Calculated properties

Ba5GaI4 in I4/m by r2SCAN+rVV10 => energy above the convex hull 2 meV per atom, cohesion energy 3.41 eV atom⁻¹, total DOS at the Fermi energy 0.34 per eV per atom, γ_band 8.0 mJ/(mol K²), density ρ 4.91 g/cm^3, formation energy per atom including spin-orbit coupling -1.402 eV atom⁻¹
zircon-type dysprosium orthovanadate (DyVO4) by r2SCAN => molar heat capacity at constant volume at 50 K 18.6 J/(mol K), molar heat capacity at constant volume at 100 K 51.0 J/(mol K), molar heat capacity at constant volume at 200 K 90.6 J/(mol K), molar heat capacity at constant volume at 298 K 111.0 J/(mol K), molar heat capacity at constant volume at 600 K 135.6 J/(mol K), molar heat capacity at constant volume at 1000 K 144.0 J/(mol K)
Ta4NbRu in Cmmm by r2SCAN => energy above the convex hull 0.0 meV per atom, cohesion energy 7.66 eV atom⁻¹, total DOS at the Fermi energy 0.66 per eV per atom, γ_band 9.30 mJ/(mol K²), density ρ 14.89 g/cm^3, formation energy per atom including spin-orbit coupling -0.246 eV atom⁻¹
Co2Zr3B2N3 in I4/mmm by r2SCAN => energy above the convex hull 72 meV per atom, cohesion energy 6.56 eV atom⁻¹, total DOS at the Fermi energy 0.42 per eV per atom, γ_band 9.9 mJ/(mol K²), density ρ 7.13 g/cm^3
Zr3SnN in Cmcm by r2SCAN => energy above the convex hull 0.0 meV per atom, cohesion energy 6.17 eV atom⁻¹, total DOS at the Fermi energy 0.39 per eV per atom, γ_band 4.65 mJ/(mol K²), density ρ 7.35 g/cm^3, formation energy per atom including spin-orbit coupling -1.144 eV atom⁻¹
Cr4CoNiB4 in Pmmm, +2% biaxial strain in the (100) plane by PBEsol+DMFT => γ 24.70 mJ/(mol K²)
Sc3RuIr2Al3 in P-62m, -3.6% uniaxial strain along [0001] by PBEsol+DMFT => γ 20.304 mJ/(mol K²)
aluminium monoselenide (AlSe) in R3m by self-consistent phonons (a learned potential corrected by r2SCAN+rVV10, on DFT's structure as the potential relaxed it when warm) => SCPH phonon entropy S_ph(600 K) from an ML potential with an r²SCAN correction 92.2 J/(mol K), vibrational free energy F_vib at T = 600 K (SCPH, r²SCAN-corrected ML potential) -125.4 meV per atom, degree of anharmonicity at 600 K (SCPH, machine-learned potential corrected to r2SCAN+rVV10) 0.266
LaCoSn3 in Cmmm by r2SCAN => energy above the convex hull 23 meV per atom, cohesion energy 4.11 eV atom⁻¹, total DOS at the Fermi energy 0.50 per eV per atom, γ_band 5.90 mJ/(mol K²), density ρ 7.49 g/cm^3, formation energy per atom including spin-orbit coupling -0.427 eV atom⁻¹
ordered Zr0.75Ti0.25Ru in Pmmm by r2SCAN => energy above the convex hull 32 meV per atom, cohesion energy 6.59 eV atom⁻¹, total DOS at the Fermi energy 0.25 per eV per atom, γ_band 1.18 mJ/(mol K²), density ρ 9.06 g/cm^3
Ag2PdAuCl8 in P-1 by r2SCAN+rVV10 => energy above the convex hull 33 meV per atom, cohesion energy 2.68 eV atom⁻¹, total DOS at the Fermi energy 0.41 per eV per atom, γ_band 11.6 mJ/(mol K²), density ρ 4.74 g/cm^3, formation energy per atom including spin-orbit coupling -0.598 eV atom⁻¹
La2NiSb in Pnma by PBEsol+DMFT => γ 9.508 mJ/(mol K²)
Ge3N4 in I-43d by r2SCAN, quasi-harmonic to first order, at constant pressure, with the electrons' part, if any => constant-pressure heat capacity C_p at 300 K computed with the r2SCAN functional 114.8 J/(mol K)
CrB-type niobium monoboride (NbB) in Cmcm by PBEsol+DMFT => γ 1.264 mJ/(mol K²) [experiment: Sommerfeld coefficient 1.55 mJ/(mol K²)]
Rb2SiH6 in Fm-3m by PBEsol (remark: doubtful) => mean coefficient of linear thermal expansion at T = 300 K 39.24 ×10⁻⁶ K⁻¹, heat-capacity-weighted average of the mode Grüneisen parameters at 300 K 1.622, C_p at 300 K 112.86 J/(mol K), third-law entropy at 298.15 K 146.43 J/(mol K)
VNi2 in I4/mmm by PBEsol+DMFT => γ 7.236 mJ/(mol K²)
Ca8B3N8 in C2/m by r2SCAN => energy above the convex hull 81 meV per atom, cohesion energy 5.05 eV atom⁻¹, total DOS at the Fermi energy 0.07 per eV per atom, γ_band 3.2 mJ/(mol K²), density ρ 2.83 g/cm^3
amorphous Si0.77K0.23O1.655 by r2SCAN+rVV10 (remark: a learned potential made the glass) => vibrational entropy (300 K) 2.04 k_B per atom, ZPVE 95.4 meV per atom
Sc2Ni3Si in R-3m by r2SCAN => energy above the convex hull 23 meV per atom, cohesion energy 5.16 eV atom⁻¹, total DOS at the Fermi energy 0.48 per eV per atom, γ_band 6.78 mJ/(mol K²), density ρ 5.97 g/cm^3
CsLaCdTe3 in Cmcm by r2SCAN+rVV10 => molar heat capacity at constant volume at 50 K 91.2 J/(mol K), molar heat capacity at constant volume at 100 K 129.0 J/(mol K), molar heat capacity at constant volume at 200 K 144.0 J/(mol K), molar heat capacity at constant volume at 298 K 147.0 J/(mol K), molar heat capacity at constant volume at 600 K 148.8 J/(mol K), molar heat capacity at constant volume at 1000 K 149.4 J/(mol K)
ordered Mg2Sn0.25Ge0.75 in Pm-3m by PBEsol => mean coefficient of linear thermal expansion at T = 300 K 15.53 ×10⁻⁶ K⁻¹, heat-capacity-weighted average of the mode Grüneisen parameters at 300 K 1.378, C_p at 300 K 71.07 J/(mol K), third-law entropy at 298.15 K 92.94 J/(mol K)
Sr4MnP4 in P42/nmc by r2SCAN+rVV10 => energy above the convex hull 90 meV per atom, cohesion energy 3.95 eV atom⁻¹, total DOS at the Fermi energy 0.27 per eV per atom, γ_band 5.67 mJ/(mol K²), density ρ 3.64 g/cm^3
HfNi9Si2 in P4/mmm by r2SCAN => energy above the convex hull 23 meV per atom, cohesion energy 5.23 eV atom⁻¹, total DOS at the Fermi energy 0.39 per eV per atom, γ_band 10.9 mJ/(mol K²), density ρ 9.49 g/cm^3, formation energy per atom including spin-orbit coupling -0.436 eV atom⁻¹
Co2Cu4AgAl in Pmm2 by PBEsol+DMFT => γ 43.224 mJ/(mol K²)